We ran DFT (r2SCAN) on Bi25GaO39 in P1, #1 and found that its energy above hull is 3 meV/atom, its cohesive energy is 3.94 eV/atom, its density is 9.16 g/cm³ and its formation energy with spin-orbit coupling is -1.151 eV/atom.
We ran hybrid DFT (HSE06) on NaNi2Ga in P6_3/mmc, #194 (remark: without LO-TO splitting) and found that its highest zone-center phonon is 275 cm-1.
We ran r²SCAN+rVV10 on La4BiAsTe2 in P2/m, #10 and found that its elastic constant (C11) is 100 GPa, its elastic constant (C12) is 30.9 GPa, its elastic constant (C13) is 47.6 GPa, its elastic constant (C22) is 103 GPa, its elastic constant (C23) is 47.8 GPa and its elastic constant (C33) is 87.3 GPa.
We ran PET-OMAD-S (machine-learned potential) on BaAlAsPO8 in P3m1, #156 (sheared by +3.6% between the [1-100] and [0001] axes) and found that its energy relative to the unstrained cell is 1.467 meV/atom and its shear stress is 0.903 GPa.
When Hf2V3Ni in R-3m, #166 is calculated with PBEsol + spin-orbit coupling, the resistivity rise at 300 K is 0.37 % per K, the resistivity at 77 K is 9.4 μΩ cm, the resistivity of 8nm wire along best of three axes at 300 K is 67 μΩ cm, the current weighted mean free path at 300 K is 2.3 nm, the Drude lifetime at 300 K is 7.7 fs and the electronic thermal conductivity by Wiedemann Franz at 300 K is 11 W/(m K).
We ran r²SCAN+rVV10 on Cs4CaCl6 in R-3c, #167 and found that its electron effective mass is 0.49 m_e.
We ran SevenNet-l3i5 (machine-learned potential) on Ti4CrCN4 in I4mm, #107 and found that its bulk modulus is 264 GPa.
We ran DFT (r2SCAN) on RuPtGaAl in Pmmm, #47 and found that its colour CIELAB (L*) is 75, its colour CIELAB (a*) is -3, its colour CIELAB (b*) is 5 and its colour CIELAB (C*) is 6.
When Ba6AgIn3 in P21/m is calculated with DFT (r2SCAN), the states at the Fermi level is 0.65 per eV per atom.
We ran HSE06+D3 on Li3N in P6/mmm and found that its formation energy is -0.51 eV/atom. Experiment gives Li3N (P6/mmm) a formation enthalpy of -164.56 kJ/mol (298 K).
We ran DFT (r2SCAN) on Mn2Fe4Ge2C in Fmmm, #69 and found that its field gradient Vzz (Mn) is -9.31 ×10²¹ V/m², its field gradient's asymmetry (Mn) is 0.20, its quadrupole coupling size (Mn) is 74.3 MHz, its highest NQR line (Mn) is 22.1 MHz, its field gradient Vzz (Ge) is -3.70 ×10²¹ V/m² and its field gradient's asymmetry (Ge) is 0.62.
When Y2GaAl4Si in Amm2, #38 (biaxially strained by -0.75% in the (001) plane) is calculated with PET-OMat-S (machine-learned potential), the volume is 19.1 Å³/atom.
When CaBi2O4 in C2/m, #12 is calculated with r²SCAN+rVV10, the bulk modulus is 56 GPa.
We ran optPBE-vdW on BaIrRhO6 in P312, #149 (external pressure of 4 GPa) and found that its calculated band gap is 0.00 eV.
We ran DFT (r2SCAN) on NiGa2S4 in C2, #5 (for T = 300 K) and found that its median free path (heat carriers) is 33 nm, its median speed (heat carriers) is 2.8 km/s and its median lifetime (heat carriers) is 12 ps.
When Y2PtAgAl4 in Amm2 is calculated with DFT (r2SCAN), the elastic constant (C11) is 154 GPa, the elastic constant (C12) is 90.9 GPa, the elastic constant (C13) is 40.3 GPa, the elastic constant (C22) is 195 GPa, the elastic constant (C23) is 63.9 GPa and the elastic constant (C33) is 182 GPa.
We ran DFT (r2SCAN) on Ti2Pd5Pt5 in C2/m and found that its formation energy is -0.60 eV/atom.
When the CaF2(110) (Fm-3m)/LiI(100) (Fm-3m) interface is calculated with r²SCAN+rVV10 with HSE06 band edges, the valence offset (film less substrate) is -4.49 eV and the conduction offset (film less substrate) is 0.0381 eV.
When the point defect Na_Be in BeSiAsP in Cc, #9 is calculated with r²SCAN, against HSE06's band edges, the defect's acceptor level, above the valence-band top is 0.13 eV and the defect's deepest level, from the nearer band edge is 0.13 eV.
We ran DFT (r2SCAN) on ThCuSi in P-6m2 and found that its states at Fermi level with spin-orbit coupling is 0.65 per eV per atom.
When CeIrSi2 in Cmcm is calculated with DFT (r2SCAN), the permittivity at 633 nm (ε1) is -4.1 and the permittivity at 633 nm (ε2) is 18.
We ran r²SCAN+U on LiHf2VF11 in C2/m, #12 and found that its mean Bader basin volume (Li) is 3.6 Å³, its mean Bader basin volume (Hf) is 9.4 Å³, its mean Bader basin volume (V) is 10.4 Å³ and its mean Bader basin volume (F) is 15.4 Å³.
When CdHfSiO5 in C2/c, #15 is calculated with r²SCAN shifted to the HSE06 gap, the refractive index at long wavelengths is 1.85, the electronic permittivity is 3.42, the refractive index at 589 nm is 1.88, the birefringence at long wavelengths is 0.046, the birefringence at 589 nm is 0.048 and the Abbe number is 45.
When MnAlTeO6 in C2/c is calculated with r²SCAN+U, the elastic constant (C44) is 84.1 GPa, the elastic constant (C55) is 61.2 GPa, the elastic constant (C66) is 104 GPa, the elastic constant (C15) is -23.9 GPa, the elastic constant (C25) is 31.0 GPa and the elastic constant (C35) is 11.5 GPa.